Calculated properties

Calculations on the potassium mercury arsenide K$_4$HgAs$_2$ (R$\bar{3}$m) with r2SCAN yield a cell volume V (hexagonal axes, 21 atoms) of 800.5 Å³.